First-principles data

compound	space group	method	remark	net magnetic moment [μB per formula unit]
potassium blue bronze (K3Mo10O30)	-	r²SCAN+D4	-	0.00
Y2S3	R-3c	DFT-r2SCAN	-	0.00
Zr8C3O2	R-3m	DFT-r2SCAN	-	0.00
Zr2FeCo6	C2/m	DFT-r2SCAN	-	10.87
Sr5ZnNb36O96	C2	DFT-r2SCAN	-	0.00
Ni3BiN	Cmcm	r²SCAN+rVV10	-	0.00
Ba2W3P3	P-6m2	DFT-PBE	-	0.00
BaSnF4	P4/nmm	rev-vdW-DF2	-	0.00
NaInS2	R-3m	HSE06+D3	-	0.00
Pt5CoCu4Bi2	Cm	DFT-r2SCAN	another spin order may be lower	2.28
monoclinic BiMnO3	C2/c	r²SCAN+D3	-	4.0
La17TiSn6O36	P1	DFT-r2SCAN	the magnetic order is undecided	1.00
AgF2	P41212	DFT-HSE06	-	0.00
CsMnAuF6	Imma	DFT-r2SCAN	another spin order may be lower	3.58
CaCo2GeN	Cmcm	DFT-r2SCAN	-	0.00
SrLaMg2	P4/mmm	DFT-r2SCAN	-	0.00
Mn2V3Pt2Ni3	P4/mmm	DFT-r2SCAN	doubtful; another spin order may be lower	7.52
Ta3NbTc4	Im-3m	DFT-r2SCAN	-	0.00
MgCuAs	F-43m	DFT-r2SCAN	-	0.00
Ru3Pt	R-3m	DFT-r2SCAN	-	0.00
Sr2FeTiO6	R-3m	DFT-r2SCAN	-	4.0
La2CoZrO6	P4/mmm	DFT-PBEsol	-	0.43
Li3Mg2NpS6	C2/m	DFT-r2SCAN	-	0.00
Fe4MnPdPt2Ni8	Fmm2	DFT (LDA)	another spin order may be lower	20.84
Ba2BiSb2	C2/m	r²SCAN+rVV10	-	0.00
CoAg2	P-3m1	revPBE	not the ground state	1.70
C30H10Eu4O26	P-1	r²SCAN+rVV10	-	12.00
CuCd2InSe4	I-42m	DFT-r2SCAN	-	0.00
RaCeCl4	C2/c	r²SCAN+U	-	0.00
In(SeO3)(OH)	P-1	DFT-HSE06	-	0.00
Sc2Hf2TaSi3	Cmcm	DFT-PBEsol	-	0.00
Sr2InVO5	Ima2	DFT-r2SCAN	another spin order may be lower	2.00